First-principles data

## Mg2Pb5Se2Te5 in R3m
SevenNet-0 (machine-learned potential) results
volume of the conventional unit cell (hexagonal axes): 1693 Å³
number of atoms in the cell: 42

## CsKAuAs in Ama2
HSEsol+SOC results
volume of the conventional unit cell (16 atoms): 519.5 Å³

## In5P2As3 in C2
GGA-PBEsol results
volume of the conventional unit cell: 540.6 Å³
number of atoms in the cell: 20
volume per atom: 27.03 Å³

## Ba2CaTcO6 in I4/m
GGA-PBEsol results
remark: doubtful: the cell's symmetry or starting geometry may have kept it from a lower structure
volume of the conventional unit cell (Z = 2): 285.0 Å³

## Sr5Ge3O8 in I4mm
SevenNet-0 (machine-learned potential) results
volume of the conventional unit cell: 490.0 Å³
number of atoms in the cell: 32

## Pt11Ge6 in Imm2
r²SCAN results
volume of the conventional unit cell (Z = 2): 548.8 Å³

## quadruple perovskite calcium copper ruthenate
r²SCAN results
volume of the conventional unit cell: 407.2 Å³
number of atoms in the cell: 40

## ZnSnN2 (zinc tin nitride) in R3m
PBE+D3(BJ) results
volume of the conventional unit cell (hexagonal axes, 12 atoms): 165.1 Å³

## Ag3TiS4 in I-42m
r²SCAN results
volume of the conventional unit cell: 364.0 Å³
number of formula units Z: 2

## AlGaP2Te4Se4 in P1
HSE results
volume of the conventional unit cell (12 atoms): 370.3 Å³

## Cu2HgSiTe4 in C2
PET-OMat-S+D3(BJ) (machine-learned potential) results
volume of the conventional unit cell: 440.3 Å³
number of formula units Z: 2
volume per atom: 27.52 Å³

## In6AlGaP8 in Pm
GFN1-xTB (tight binding) results
volume of the conventional unit cell: 403.2 Å³
number of atoms in the cell: 16
volume per atom: 25.20 Å³

## InS (indium monosulfide) in P6_3/mmc
PBE+D3(BJ) results
volume of the conventional unit cell (Z = 4): 210.9 Å³
volume per atom: 26.36 Å³

## Hf2Sn2Te3S5 in P1
rVV10 results
remark: doubtful: it relaxed to a cell whose proportions differ from the given one's by over 8%
volume of the conventional unit cell: 332.8 Å³
number of formula units Z: 1
volume per atom: 27.73 Å³

## La3CuO6 in P2/m
vdW-DF2 results
volume of the conventional unit cell (Z = 1): 161.4 Å³

## Pd(NO3)2 (palladium nitrate) in P2_1/c
r²SCAN+rVV10 results
volume of the conventional unit cell: 211.0 Å³
number of formula units Z: 2

## Pb4SSeTe2 in C2/m
PET-OMat-S (machine-learned potential) results
volume of the conventional unit cell: 509.7 Å³
number of formula units Z: 2

## HfTaV4 in F-43m
r²SCAN results
volume of the conventional unit cell (Z = 4): 373.0 Å³

## HfZrTiS6 in Cm
HSE06+D3(BJ) results
volume of the conventional unit cell (18 atoms): 364.1 Å³
volume per atom: 20.23 Å³

## AuZn in P63/mmc
GGA-PBE results
volume of the conventional unit cell: 76.72 Å³
number of atoms in the cell: 4

## Ba2YInAg2S2Se4 in C2/m
r²SCAN results
volume of the conventional unit cell: 618.2 Å³
number of formula units Z: 2

## Ag8BiTe6 in R-3
r²SCAN+rVV10 results
volume of the conventional unit cell (hexagonal axes): 1152 Å³
number of formula units Z: 3

## BaFeRhP2 in I-4m2
HSE results
volume of the conventional unit cell: 185.9 Å³
number of formula units Z: 2

## Cd2Zn3Te5 in I-4m2
r²SCAN+rVV10 results
volume of the conventional unit cell: 612.1 Å³
number of formula units Z: 2

## MoOBr4 in I4
r²SCAN+rVV10 results
volume of the conventional unit cell: 311.0 Å³
number of atoms in the cell: 12
volume per atom: 25.91 Å³

## ScZrP2 in R-3m
MACE-MPA-0 (machine-learned potential) results
volume of the conventional unit cell (hexagonal axes): 219.9 Å³
number of atoms in the cell: 12

## LaZnAl in P6_3mc
r²SCAN results
volume of the conventional unit cell: 143.2 Å³
number of formula units Z: 2

## CdSnSb2 in I-42d
GGA-PBEsol results
volume of the conventional unit cell (16 atoms): 547.8 Å³

## AuCu3Sn4 in P2/m
PET-OMAD-S (machine-learned potential) results
volume of the conventional unit cell: 154.6 Å³
number of formula units Z: 1
volume per atom: 19.33 Å³

## NbWMo in Fmm2
DFT-LDA results
volume of the conventional unit cell: 190.0 Å³
number of formula units Z: 4
volume per atom: 15.83 Å³

## MgPd2Ag in P4/mmm
r²SCAN results
volume of the conventional unit cell (4 atoms): 63.16 Å³

## Sr3SnSeS3 in R3m
r²SCAN results
volume of the conventional unit cell (hexagonal axes): 683.0 Å³
number of atoms in the cell: 24
volume per atom: 28.46 Å³